Computed values

EAM (force field) run on AgCoTi4 (space group P4/mmm) finished: cell volume (6 atoms) = 99.84 Å³, volume per atom = 16.64 Å³
r2SCAN run on Hf3Ni2PtSn3 (space group Imm2) finished: cell volume = 353.2 Å³, number of atoms in the cell = 18, volume per atom = 19.62 Å³
r2SCAN run on β′-NbRu finished: unit cell volume = 31.56 Å³, number of atoms in the cell = 2, volume per atom = 15.78 Å³
HSE06 run on Ca4O11Zr4 (space group Amm2) finished: unit-cell volume = 529.7 Å³, number of formula units Z = 2
PBEsol run on N2Rb (space group I4/mmm) finished: unit cell volume = 125.4 Å³, number of atoms in the cell = 6, volume per atom = 20.90 Å³
LDA run on GaHfNi6 (space group P4/mmm) finished: unit cell volume (Z = 1) = 90.60 Å³
r²SCAN+D3 run on AgCs2F4 (space group Cmce) finished: unit-cell volume = 585.2 Å³, number of atoms in the cell = 28, volume per atom = 20.90 Å³
WC run on ordered Ga0.25Al0.75Sb (space group Pmm2) finished: unit-cell volume (8 atoms) = 231.6 Å³
r²SCAN+D3(BJ) run on Mo2Se6Ta (space group Cm) finished: volume of the unit cell = 374.7 Å³, number of formula units Z = 2
HISS run on ordered SrSiAs1.5P0.5 (space group C2) finished: unit cell volume (16 atoms) = 395.2 Å³
PBEsol run on CsLaSTe (space group R3m) finished: unit cell volume (hexagonal axes) = 433.7 Å³, number of atoms in the cell = 12
PBEsol run on ordered Ta0.5Nb0.5WAs4 (space group Cm) finished: volume of the unit cell = 412.9 Å³, number of atoms in the cell = 24
r2SCAN run on D03 AlFe3 finished: conventional cell volume = 193.2 Å³, number of formula units Z = 4
MACE-MPA-0+D3(BJ) (machine-learned potential) run on Ba3P2O2Se6 (space group P-3m1) finished: volume of the conventional unit cell (Z = 1) = 353.4 Å³, volume per atom = 27.19 Å³
PBEsol run on O12Si3W2 (space group Cccm) finished: volume of the conventional unit cell = 852.0 Å³, number of atoms in the cell = 68
r2SCAN run on NbO8Rb3 (space group I-42m) finished: cell volume V = 401.3 Å³, number of atoms in the cell = 24, volume per atom = 16.72 Å³
r²SCAN+U run on V4O7F5 (space group P1) finished: conventional cell volume (Z = 1) = 195.0 Å³
r2SCAN run on Al3Ga2InN6 (space group P3m1) finished: unit cell volume = 138.5 Å³, number of formula units Z = 1, volume per atom = 11.54 Å³
PBEsol run on CoP2RhSr (space group I-4m2) finished: unit cell volume = 168.9 Å³, number of atoms in the cell = 10
PBEsol run on Fe2Co3Pt4 (space group C2/m) finished: cell volume V (18 atoms) = 232.2 Å³
vdW-DF2 run on Mo3Nb5 (space group P4/mmm) finished: volume of the unit cell (8 atoms) = 145.8 Å³
r2SCAN run on Au3H4P3 (space group I212121) finished: cell volume V (Z = 4) = 731.6 Å³, volume per atom = 18.29 Å³
r2SCAN run on BaCu2Pd3 (space group P6/mmm) finished: volume of the conventional unit cell (Z = 1) = 108.8 Å³, volume per atom = 18.13 Å³
PBEsol run on ordered Cs0.5Rb0.5Ag3Te2 (space group C2/m) finished: unit-cell volume (24 atoms) = 853.9 Å³, volume per atom = 35.58 Å³